Calculated properties

Within r²SCAN with hybrid band edges, 4H-SiC with a Ga0.5Ge0.5O1.5N0.17 overlayer (remark: a learned potential made the glass) is found to have a valence-band offset ΔE_v (barrier for holes) of 2.345 eV. HfO2 with a crystalline Rh3Zr metal gate was studied in r²SCAN with HSE06 band edges (remark: a learned potential made the glass; doubtful), where its Φ_Bp equals 3.602 eV.